First-principles data

Mg$_2$GaVN$_4$ (magnesium gallium vanadium nitride) in #31 was studied in DFT (r2SCAN), where its K/G equals 2.23, its longitudinal acoustic velocity equals 7.93 km s⁻¹, its shear sound velocity equals 4.20 km s⁻¹, its average acoustic velocity equals 4.70 km s⁻¹, its Debye temperature θ$_D$ equals 614 K and its glass limit of κ$_{lat}$ equals 1.8 W/(m·K).